Computed values

Calculations on SnI3 in C2/m with SOGGA11-X yield a calculated E_gap of 4.00 eV.